[WC] tetragonal In2 Pd1 (I4/mcm): cell volume V = 245.2 Å³, number of formula units Z = 4
[PBEsol] orthorhombic Hg3 S1 Se1 Te1 (Imm2): cell volume (Z = 2) = 353.0 Å³
[r2SCAN] trigonal C1 N2 Pa2 (P-3m1): volume of the conventional unit cell (Z = 1) = 74.15 Å³
[r2SCAN] rhombohedral Cu3 H1 Rh1 (R3m): volume of the unit cell (hexagonal axes) = 460.8 Å³, number of formula units Z = 9
[r2SCAN] CaMo4Au2 (Imma): unit cell volume (Z = 12) = 1520 Å³
[r2SCAN+rVV10] monoclinic Co1 Ga3 Y2 (Cm): unit cell volume (Z = 2) = 225.3 Å³
[PBEsol] monoclinic C3 Hf1 Ta2 (P2/m): cell volume = 135.8 Å³, number of formula units Z = 2
[PET-MAD-S 1.6 (machine-learned potential)] rhombohedral strontium hexafluoroplumbate (R-3): cell volume (hexagonal axes) = 534.8 Å³, number of atoms in the cell = 24, volume per atom = 22.29 Å³
[MACE-MPA-0 (machine-learned potential)] orthorhombic Au1 In8 Pd1 (C222): unit cell volume (20 atoms) = 501.3 Å³
[PET-MAD-S 1.6 (machine-learned potential)] hexagonal As1 Ca1 Hg1 (P63/mmc): unit cell volume (6 atoms) = 145.5 Å³
[PBE] orthorhombic indium(III) oxide (Pnma): volume of the unit cell (Z = 4) = 255.3 Å³, volume per atom = 12.76 Å³
[PET-OMat-S+D3(BJ) (machine-learned potential)] marcasite-type FeSe2 (Pnnm): conventional cell volume (Z = 2) = 96.28 Å³
[r2SCAN] rhombohedral Al3 B2 Ga3 Sb8 (R3m): unit cell volume (hexagonal axes) = 1267 Å³, number of atoms in the cell = 48
[HSE06] ScZrGe2As2 (P4mm): cell volume (Z = 1) = 113.4 Å³, volume per atom = 18.90 Å³
[rSCAN] hexagonal Ag3 Ga1 (P-6m2): unit-cell volume (Z = 1) = 68.01 Å³
[TPSS] cubic Ag1 Cl6 Cs1 Rb1 Sb1 (F-43m): unit cell volume = 1251 Å³, number of atoms in the cell = 40
[PBEsol] orthorhombic Ga3 In1 N4 (Amm2): cell volume = 197.8 Å³, number of formula units Z = 2, volume per atom = 12.36 Å³
[r2SCAN] cubic Al1 Cu4 (P213): unit cell volume (20 atoms) = 243.8 Å³
[r2SCAN+U] monoclinic Mn1 O5 P1 Zn1 (C2/c): volume of the unit cell = 361.3 Å³, number of atoms in the cell = 32
[r2SCAN] RbCuIn6 (P4/mmm): cell volume (8 atoms) = 216.0 Å³
[r2SCAN+rVV10] rhombohedral Ca3 Nb2 O8 (R-3m): cell volume V (hexagonal axes) = 554.9 Å³, number of atoms in the cell = 39
[PET-OMAD-S+D3(BJ) (machine-learned potential)] monoclinic Br3 Mg1 P1 Zn2 (Pm): unit cell volume (Z = 1) = 175.2 Å³
[r2SCAN] MnGeO (P1): unit cell volume (Z = 2) = 88.74 Å³
[LDA] tetragonal As1 Br3 Mg2 Pb1 (P4/mmm): cell volume V (Z = 1) = 183.4 Å³